{"compound": "LiYAu4", "space_group": "F-43m, #216", "method": "r²SCAN", "volume of the conventional unit cell (24 atoms) [Å³]": 471.1}